DFT results

compound, symmetry, theory, "T_c (anisotropic Eliashberg, r2SCAN, any SOC correction included) [K]"
Y5AsS4, I4/m, anisotropic Eliashberg theory in r²SCAN, 1.7
La-Ni-Zn compound La12Ni6Zn, Im-3, anisotropic Eliashberg theory in r²SCAN, 4.6
Sc2TcGe2, P4/mbm, anisotropic Eliashberg theory in r²SCAN, 2.8
Zr3NbC (zirconium niobium carbide), C2/m, anisotropic Eliashberg theory in r²SCAN, 0.7